rhombohedral Cs3RbPb5Po(CO3)4F4 [R3m]; HSE06 with spin-orbit coupling; energy gap Eg from the HSE06 hybrid functional with spin–orbit interaction: 1.00 eV; HSE06 spin splitting at the valence band maximum: 1059 meV; valley splitting at the valence band maximum (HSE06): 1059 meV
monoclinic Pb2BiAuS4 [Cm]; HSE06 with spin-orbit coupling; energy gap Eg from the HSE06 hybrid functional with spin–orbit interaction: 0.87 eV; HSE06 spin splitting at the valence band maximum: 29 meV; CBM spin splitting (HSE06): 6 meV; HSE06 k-linear spin-splitting coefficient at the CBM: 0.31 eV Å; HSE06 Rashba fraction of the CBM spin texture: 28 %; fraction of the CBM spin texture along a single axis (HSE06): 63 %